First-principles data

formula; space group; method; V orbital moment for magnetization along the b axis [μ_B]
monoclinic tantalum vanadium oxide (TaVO4); P2/c; r2SCAN+SOC; -0.040